Simulation summary

Q: What does r2SCAN + SOC give for p-type carriers in ZnTe?
A: The Seebeck coefficient S at T = 600 K and doping concentration 1e+18 cm⁻³ is 547 μV/K, the Seebeck coefficient S at T = 600 K and doping concentration 1e+19 cm⁻³ is 351 μV/K, the Seebeck coefficient S at T = 600 K and doping concentration 1e+20 cm⁻³ is 169 μV/K and the Seebeck coefficient S at T = 600 K and doping concentration 1e+21 cm⁻³ is 59 μV/K.